Calculated properties

compound, symmetry, method, result
CdScS2, R-3m, r²SCAN, "volume of the conventional unit cell (hexagonal axes, Z = 3) 242.0 Å³; volume per atom 20.17 Å³"
KNa4F5, C2/m, r²SCAN, conventional cell volume 269.6 Å³; number of formula units Z 2; volume per atom 13.48 Å³
ordered SrNa2Se0.5S1.5, Cm, BEEF-vdW, conventional cell volume (20 atoms) 522.5 Å³
Si4SnGe3, P1, HSEsol, volume of the conventional unit cell 177.6 Å³; number of formula units Z 1